monoclinic Cu2SiS3 (Cc, no. 9) was studied in DFT-r2SCAN, where its volume of the conventional unit cell equals 418.1 Å³, its number of formula units Z equals 4 and its volume per atom equals 17.42 Å³.
Within DFT-r2SCAN, chalcopyrite silver aluminium telluride is found to have a volume of the conventional unit cell of 490.9 Å³, a number of atoms in the cell of 16 and a volume per atom of 30.68 Å³.
RbYCo2Cl8 (C2/m) was studied in r2SCAN+U+rVV10, where its volume of the conventional unit cell (24 atoms) equals 681.8 Å³ and its volume per atom equals 28.41 Å³.
Within r2SCAN+rVV10, paraelectric LiNbO3 (R-3c) is found to have a volume of the conventional unit cell (hexagonal axes) of 316.2 Å³ and a number of formula units Z of 6.
Within r2SCAN+U, monoclinic cadmium gallium tungsten oxide (CdGaWO5) (C2/c, no. 15) is found to have a volume of the conventional unit cell of 426.6 Å³ and a number of formula units Z of 4.
Within B3PW91, rhombohedral yttrium sesquiselenide (R-3c, no. 167) is found to have a volume of the conventional unit cell (hexagonal axes) of 865.6 Å³ and a number of atoms in the cell of 30.
tetragonal lanthanum nickel borocarbide (I4/mmm, no. 139) was studied in rSCAN, where its volume of the conventional unit cell (Z = 2) equals 139.0 Å³.
PdAu (R-3m) was studied in PET-OMAD-S (machine-learned potential), where its volume of the conventional unit cell (hexagonal axes, 6 atoms) equals 94.16 Å³.
cubic GaB3N4 (P-43m, no. 215) was studied in PET-OMAD-S (machine-learned potential), where its volume of the conventional unit cell equals 57.02 Å³ and its number of formula units Z equals 1.
Within DFT-r2SCAN, tetragonal barium cadmium oxide (BaCdO2) (P4/nmm, no. 129) is found to have a volume of the conventional unit cell of 143.5 Å³ and a number of atoms in the cell of 8.
monoclinic Mn-Au-Cd compound MnAu3Cd (P21/m, no. 11) was studied in DFT-PBEsol, where its volume of the conventional unit cell equals 168.5 Å³ and its number of atoms in the cell equals 10.
monoclinic Ca-La-Rh-Sn compound CaLa3Rh4Sn8 (Cm, no. 8) was studied in DFT-PBEsol, where its volume of the conventional unit cell equals 726.4 Å³ and its number of atoms in the cell equals 32.
monoclinic Sc2Ga4AlInO12 (C2, no. 5) was studied in MACE-MPA-0 (machine-learned potential), where its volume of the conventional unit cell equals 470.0 Å³ and its number of formula units Z equals 2.
Within DFT-r2SCAN, rhombohedral germanium carbide (R-3m, no. 166) is found to have a volume of the conventional unit cell (hexagonal axes) of 148.0 Å³ and a number of formula units Z of 6.
monoclinic Hf2ZrS4Se2 (C2/m, no. 12) was studied in PET-OMAD-S+D3(BJ) (machine-learned potential), where its volume of the conventional unit cell (Z = 2) equals 381.2 Å³.
hexagonal thorium gallium silicide (ThGa2Si2) (P63/mmc, no. 194) was studied in DFT-r2SCAN, where its volume of the conventional unit cell (10 atoms) equals 223.3 Å³.